Simulation summary

We ran HSE06 + spin-orbit coupling on InP/InAs0.25P0.75 on InP(110) and found that its conduction band offset (InAs₀.₂₅P₀.₇₅ relative to InP) is -0.086 eV, its valence band offset (InP relative to InAs₀.₂₅P₀.₇₅) is -0.185 eV, its computed E_g(InP) is 1.384 eV and its computed E_g(InAs₀.₂₅P₀.₇₅) is 1.114 eV.
When the In₀.₂₅Al₀.₁₈₇₅Ga₀.₅₆₂₅As/Al₀.₆₈₇₅Ga₀.₃₁₂₅As₀.₇₅Sb₀.₂₅ interface grown on GaAs(001) is calculated with HSE06 + spin-orbit coupling, the conduction band offset (Al₀.₆₈₇₅Ga₀.₃₁₂₅As₀.₇₅Sb₀.₂₅ relative to In₀.₂₅Al₀.₁₈₇₅Ga₀.₅₆₂₅As) is 0.242 eV, the valence band offset (In₀.₂₅Al₀.₁₈₇₅Ga₀.₅₆₂₅As relative to Al₀.₆₈₇₅Ga₀.₃₁₂₅As₀.₇₅Sb₀.₂₅) is -0.0787 eV, the computed E_g(In₀.₂₅Al₀.₁₈₇₅Ga₀.₅₆₂₅As) is 1.26 eV and the computed E_g(Al₀.₆₈₇₅Ga₀.₃₁₂₅As₀.₇₅Sb₀.₂₅) is 1.43 eV.